Calculated properties

Crystal  Symmetry  Method  Remark  K/G  Compressional wave velocity [km s⁻¹]  Transverse sound velocity [km s⁻¹]  Debye velocity [km s⁻¹]  θ_Debye [K]  Minimum lattice thermal conductivity [W m-1 K-1]
PtNiFe7Ta3  P3m1, #156  r2SCAN meta-GGA  metallic, and in good metals electrons carry most of the heat  2.14  4.85  2.60  2.91  367  1.0
Al2GaIr2NiZr3  Amm2, #38  r2SCAN meta-GGA  metallic, and in good metals electrons carry most of the heat  2.46  5.29  2.71  3.04  354  0.91
Li4GeS4  Pnma  r2SCAN meta-GGA  -  1.97  5.09  2.80  3.12  350  0.85
SrY6Te8  Fm-3m  r2SCAN+rVV10  metallic, and in good metals electrons carry most of the heat  1.71  4.17  2.39  2.65  251  0.50